Calculated properties

Pt2HfSn in P63/mmc was studied in PBE, where its theoretical density equals 15.03 g/cm^3, its energy above the convex hull of competing phases equals 127 meV/atom, its E_coh per atom equals 5.96 eV atom⁻¹ and its density of states at the Fermi level equals 0.65 per eV per atom.
Within r²SCAN, NaAg₃O₂ in Ibam is found to have a theoretical density of 6.61 g/cm^3, an energy above the convex hull of competing phases of -34 meV/atom and an E_coh per atom of 3.13 eV atom⁻¹.
Within r²SCAN, Ba₂NdZn₆ in Imma is found to have a theoretical density of 6.20 g/cm^3, an energy above the convex hull of competing phases of 46 meV/atom and a density of states at the Fermi level of 0.63 per eV per atom.
Within r2SCAN+rVV10, Ag2TeO3 in P21/c is found to have a theoretical density of 7.37 g/cm^3, an energy above the convex hull of competing phases of 41 meV/atom and an E_coh per atom of 3.57 eV atom⁻¹.
Within PBE, TiMoP₂ in Imm2 is found to have a theoretical density of 5.77 g/cm^3, an energy above the convex hull of competing phases of 12 meV/atom, an E_coh per atom of 5.57 eV atom⁻¹ and a density of states at the Fermi level of 0.13 per eV per atom.
AlBNAs in R3m was studied in PBEsol, where its theoretical density equals 4.248 g/cm^3, its average nearest-neighbor distance equals 1.791 Å, its lattice constant a equals 3.249 Å, its lattice constant c equals 16.26 Å and its mean bond length between the As site and its 3 nearest neighbours equals 2.048 Å.
Within r²SCAN, Mg2PtSi in P63/mmc is found to have a theoretical density of 6.69 g/cm^3, an E_coh per atom of 4.11 eV atom⁻¹ and a density of states at the Fermi level of 0.20 per eV per atom.
InBr in Cmcm was studied in r2SCAN+rVV10, where its theoretical density equals 5.20 g/cm^3, its energy above the convex hull of competing phases equals -19 meV/atom and its E_coh per atom equals 2.81 eV atom⁻¹. In experiments on it, the density is 4.96 g/cm³ (orthorhombic).